{"compound": "Sc2MgNb", "space_group": "P4/mmm", "method": "r2SCAN", "color coordinate L*": 80, "CIELAB a*": 4, "CIELAB b*": 2, "C*": 5}